Simulation summary

Compound  Symmetry  Method  Result
Ge2WF8  No. 2  r²SCAN+U+rVV10  average on-site IFC (Ge) 172 N/m; average on-site IFC (W) 596 N/m; average on-site IFC (F) 126 N/m
LiTiO(AsO4)  No. 62  r²SCAN  average on-site IFC (Li) 44 N/m; average on-site IFC (Ti) 434 N/m; average on-site IFC (As) 795 N/m; average on-site IFC (O) 272 N/m
KMg(NH)(NH2)  No. 62  r²SCAN  average on-site IFC (K) 37 N/m; average on-site IFC (Mg) 194 N/m; average on-site IFC (N) 441 N/m; average on-site IFC (H) 246 N/m
Ag3Mg2SbO6  No. 151  r²SCAN  average on-site IFC (Ag) 134 N/m; average on-site IFC (Mg) 170 N/m; average on-site IFC (Sb) 579 N/m; average on-site IFC (O) 222 N/m
ZnC4N2S4O8F12  No. 14  r²SCAN+rVV10  average on-site IFC (Zn) 141 N/m; average on-site IFC (C) 772 N/m; average on-site IFC (N) 460 N/m; average on-site IFC (S) 1139 N/m; average on-site IFC (O) 387 N/m; average on-site IFC (F) 289 N/m
3R-CaSi2  No. 166  r²SCAN  average on-site IFC (Ca) 80 N/m; average on-site IFC (Si) 153 N/m